| crystal | space group | method | N(EF) [per eV per atom] |
|---|---|---|---|
| Fe4Rh | I4/mmm | DFT (r2SCAN) | 0.39 |
| TiGeSi | C2/c | DFT (r2SCAN) | 0.36 |
| MgZr2N | R3m | DFT (r2SCAN) | 0.56 |
| NbWCo | Fddd | DFT (r2SCAN) | 1.05 |
| Y2PdGa6 | P-3m1 | DFT (r2SCAN) | 0.38 |
| NiPdGe | P-62m | DFT (r2SCAN) | 0.26 |
| Y2Pt7Ga12 | P-6 | DFT (r2SCAN) | 0.20 |
| Cs2BaOs3O12 | R-3m | DFT (r2SCAN) | 0.13 |
| Ti4Co2In5 | P2/m | DFT (r2SCAN) | 0.40 |
| Ni14IrZn | Amm2 | DFT (r2SCAN) | 1.13 |
| Ni5Ag3 | Cmmm | DFT (r2SCAN) | 0.82 |
| Pd6Cu5Bi | Cmmm | DFT (r2SCAN) | 0.31 |
| Ba3ZnSn3 | C2/m | DFT (r2SCAN) | 0.13 |
| Sc5MgZn6 | Immm | DFT (r2SCAN) | 0.59 |
| TaRh6Pt5 | Cmmm | DFT (r2SCAN) | 1.07 |
| NbMnPd2 | P4/mmm | DFT (r2SCAN) | 0.41 |